{"compound": "Pb3Sn5Ca4Eu2", "space_group": "C2", "method": "r²SCAN", "remark": "another spin order may be lower", "net magnetic moment [μB/formula unit]": 14.00}
{"compound": "AuYLa", "space_group": "Pnma", "method": "PBEsol", "net magnetic moment [μB/formula unit]": 0.00}
{"compound": "In4GeAs2S", "space_group": "I-4", "method": "r²SCAN+rVV10", "net magnetic moment [μB/formula unit]": 0.00}
{"compound": "PdNiGa2V12", "space_group": "Fm-3", "method": "r²SCAN", "remark": "another spin order may be lower", "net magnetic moment [μB/formula unit]": 5.04}
{"compound": "WNbInO6", "space_group": "Imma", "method": "r²SCAN", "net magnetic moment [μB/formula unit]": 0.00}
{"compound": "Co3Ge2S2", "space_group": "R-3m", "method": "HSE06", "net magnetic moment [μB/formula unit]": 1.00}
{"compound": "VNb7Gd8O32", "space_group": "C2", "method": "r²SCAN", "remark": "the magnetic order is undecided", "net magnetic moment [μB/formula unit]": 0.00}
{"compound": "Nb3CrS6", "space_group": "P6322", "method": "r²SCAN", "net magnetic moment [μB/formula unit]": 3.02}
{"compound": "V4Ni2O9", "space_group": "P1", "method": "r²SCAN+U", "net magnetic moment [μB/formula unit]": 2.00}
{"compound": "anhydrous potassium alum (KAl(SO4)2)", "space_group": "P-3", "method": "r²SCAN+rVV10", "net magnetic moment [μB/formula unit]": 0.00}
{"compound": "SrCu3O4", "space_group": "Cmmm", "method": "r²SCAN+U", "net magnetic moment [μB/formula unit]": 0.00}
{"compound": "GaNbZrGe3", "space_group": "C2", "method": "r²SCAN", "net magnetic moment [μB/formula unit]": 0.00}